Simulation summary

According to G0W0@r2SCAN, MgPdF6 (R-3, No. 148) has a calculated Eg,dir − Eg (G0W0, no excitonic effects) of 0.00 eV.
At the G0W0@r2SCAN level, gurimite (Ba3V2O8) shows a calculated Eg,dir − Eg (G0W0, no excitonic effects) of 0.19 eV.